Simulation summary

Q: What does r²SCAN give for Sc₃AgGa₅ in No. 189?
A: The CIELAB lightness L* is 79, the a* is 1, the CIELAB b* is 0.00 and the C* value in CIELAB color space is 1.

Q: What does r²SCAN with HSE06 band edges give for interstitial Cl (Clᵢ) in Sm(SeO₃)Cl in No. 62 (host decomposition products as atomic reservoirs) (remark: further charges may be stable)?
A: The midgap formation energy is 0.96 eV.

Task: estimate the r²SCAN result for Hf3Ni2Pd2P4 in Pm.
Answer: Fermi-level density of states 0.14 per eV per atom

Q: What does r²SCAN give for NiRhIr2 in Pmm2?
A: The resistivity–mean free path product along the worst axis is 9.13 ×10⁻¹⁶ Ω m².

Task: estimate the anisotropic Eliashberg theory in PBEsol result for Hf₃Ti₂NbN₆ in No. 12.
Answer: superconducting critical temperature Tc (anisotropic Migdal–Eliashberg) 13.5 K

Q: What does r²SCAN give for Ni₁₄ZnSn in No. 123?
A: The electron occupation of the 3d subshell per nickel atom is 8.8, the Ni 3d-band center vs. EF (occupied states) is -2.20 eV, the electron occupation of the 3d subshell per zinc atom is 10, the Zn 3d-band center vs. EF (occupied states) is -7.33 eV, the electron occupation of the 5s subshell per tin atom is 1.4 and the Sn 5s-band center vs. EF (occupied states) is -9.08 eV.

Task: estimate the r²SCAN+rVV10 result for RbLi₂Sc₃O₆ in No. 164.
Answer: volume per atom 11 Å^3/atom

Task: estimate the r²SCAN result for RbAg₂HfF₈ in No. 12.
Answer: principal component of the electric field gradient at the rubidium site -7.71 ×10²¹ V/m², electric field gradient asymmetry η at the rubidium nucleus 0.57, size of the Rb NMR quadrupolar coupling CQ 24.9 MHz, highest nuclear quadrupole resonance frequency of rubidium 13.1 MHz, principal component of the electric field gradient at the silver site 9.47 ×10²¹ V/m² and electric field gradient asymmetry η at the silver nucleus 0.60

Q: What does r²SCAN give for SrCu₅Ge₂ in No. 71?
A: The reflectance at 450 nm is 39 %, the reflectance at 550 nm is 59 %, the reflectance at 633 nm is 68 % and the reflectance at 650 nm is 69 %.

Task: estimate the r²SCAN result for the (101) surface plane of La₂GeAs in No. 63.
Answer: work function φ 3.1 eV

Q: What does r²SCAN give for the (010) surface plane of Ca₄PtZn₃ in No. 25 (top layer Ca₂Zn₂, then Ca₂PtZn)?
A: The work function φ is 3.0 eV.

Q: What does r²SCAN give for Mn₂NiCuSb₂ in No. 160?
A: The modulus of rigidity (G) is 50.8 GPa, the Young's modulus is 130 GPa, the transverse contraction ratio is 0.28, the density is 7.34 g cm⁻³, the B is 101 GPa and the Ranganathan–Ostoja-Starzewski anisotropy index is 0.15.

Task: estimate the HSE06 + SOC result for conduction-band electrons in strontium boride in No. 221.
Answer: thermopower at 300 K for a doping level of 1e+18 cm⁻³ -419 μV/K, thermopower at 300 K for a doping level of 1e+19 cm⁻³ -227 μV/K and thermopower at 300 K for a doping level of 1e+20 cm⁻³ -76 μV/K

Task: estimate the r²SCAN result for YGa in Pm-3m.
Answer: Fermi-level density of states 0.38 per eV per atom

Q: What does r²SCAN+rVV10 give for Ag₂CdGeTe₃Se in No. 8 (temp. 300 K)?
A: The lattice thermal conductivity along the a axis within a single 100 nm grain is 0.52 W/m·K, the κL along b in a single 100 nm grain is 0.53 W/m·K and the intragranular κ_lat along the c axis (grain size 100 nm) is 0.40 W/m·K.

Task: estimate the r²SCAN+rVV10 result for CuVO₄ in No. 74.
Answer: bulk/shear modulus ratio 2.15, compressional wave velocity 6.08 km s⁻¹, speed of sound (transverse waves) 3.26 km s⁻¹, average acoustic velocity 3.64 km s⁻¹, θ_Debye 493 K and amorphous limit of the lattice thermal conductivity 1.5 W/m·K